First-principles data

Q: What does r2SCAN meta-GGA give for rubidium tetrafluoroborate (RbBF₄) (I4₁/amd)?
A: The occupied Rb p-band center is -6.12 eV and the energy of the F p band bottom relative to the Rb p band top is 0.70 eV.

Q: What does r2SCAN meta-GGA give for elpasolite-type Rb₂NaAlF₆?
A: The occupied Rb p-band center is -6.51 eV.

Task: estimate the r2SCAN meta-GGA result for RbMgAlF₆ (Imma).
Answer: occupied Rb p-band center -7.18 eV and energy of the F p band bottom relative to the Rb p band top 3.25 eV

Q: What does DFT-LDA give for Rb₂KGaF₆ (Fm-3m)?
A: The occupied Rb p-band center is -6.56 eV and the energy of the F p band bottom relative to the Rb p band top is 3.46 eV.